DFT results

Calculations on Fe5 Ni3 (221) (No. 65) (top layer FeNi, then Fe₃Ni) with r2SCAN yield a magnetic moment within the atomic spheres of the uppermost Ni atoms of 0.87 Bohr magnetons and a magnetic moment within the atomic spheres of the uppermost Fe atoms of 3.10 Bohr magnetons. With r2SCAN, we obtain for Al14 Cu1 Fe7 (No. 123) a bulk modulus K of 127 GPa. With r2SCAN, we obtain for Co1 Se2 Zr6 (No. 189) an EFG Vzz (Co) of 5.81 ×10²¹ V/m², an EFG asymmetry parameter η at the Co site of 0.00, a Co quadrupolar coupling magnitude of 59.0 MHz, a highest pure quadrupole resonance frequency of cobalt of 12.6 MHz, an EFG Vzz (Se) of -5.86 ×10²¹ V/m² and an EFG asymmetry parameter η at the Se site of 0.00. With r2SCAN with HSE06 band edges, we obtain for the point defect Cl(O) in As1 Ca1 F1 Mg1 O4 (No. 15) (site 8f at 0.18 0.44 0.92) an ε(-/+) − Ev of 4.11 eV and an Ec − ε(-/+) of 2.21 eV. With r2SCAN+rVV10, we obtain for shandite-type Pd₃Tl₂S₂ an average volume per atom of 19.7 Å³/atom. Calculations on Li1 S3 Se4 Si1 Sm3 (No. 173) with HSE06 yield an average volume per atom of 22.5 Å³/atom. With a dielectric-dependent hybrid + SOC, we obtain for the interface of CaZrO₃ with SrTiO₃, strained to SrTiO₃ (001) a valence band lineup (first layer measured from the second layer) of -0.719 eV, a theoretical band gap Eg of the first layer of 6.229 eV and a theoretical band gap Eg of the second layer of 3.447 eV. Calculations on Cl6 Cs1 Cu2 Rb2 (No. 12) with r2SCAN+U+rVV10 yield a Rb quadrupolar coupling magnitude of 5.18 MHz, a highest pure quadrupole resonance frequency of rubidium of 2.63 MHz, an EFG Vzz (Cu) of -5.36 ×10²¹ V/m², an EFG asymmetry parameter η at the Cu site of 0.47, a Cu quadrupolar coupling magnitude of 28.5 MHz and a highest pure quadrupole resonance frequency of copper of 14.8 MHz. Calculations on C1 Mo1 N1 Ru1 W2 (No. 44) with SOGGA yield an average volume per atom of 11.8 Å³/atom. With r2SCAN+rVV10 with HSE06 band edges, we obtain for Sn on As's site in As2Se2S (C2/m) (site 4i at 0.11 0 0.42, in the growth that favours it most) a formation energy with the Fermi level at midgap of 0.32 eV. With HSE06, we obtain for B1 Ga2 In1 Sb4 (No. 6) (+2% biaxial strain in the (001) plane) an energy difference ΔE with respect to the unstrained lattice of 8.014 meV/atom and an avg. in-plane stress (+ = tension) of 2.255 GPa. With r2SCAN, we obtain for Bi2 Pd3 Sb1 (No. 63) a modulus of elasticity in shear of 26.4 GPa, a Young's modulus of 73.0 GPa, a Poisson's ratio of 0.38, a ρ of 10.8 g/cm^3, a modulus of hydrostatic compression of 105 GPa and a Ranganathan–Ostoja-Starzewski anisotropy index of 1.1.